Calculated properties

Calculations on a complex of a Zr-for-Al substitution and a Cl-for-O substitution (Zr_Al–Cl_O) in alpha-Al2O3 (space group R-3c) with HSE06 yield a binding energy (positive means attraction) for (Cl_O-Zr_Al)²⁺ from Cl_O¹⁺ + Zr_Al¹⁺ of -0.38 eV, a binding energy (positive means attraction) for (Cl_O-Zr_Al)¹⁺ from Cl_O¹⁺ + Zr_Al⁰ of 0.32 eV and a binding energy (positive means attraction) for (Cl_O-Zr_Al)⁰ from Cl_O¹⁺ + Zr_Al¹⁻ of 1.07 eV.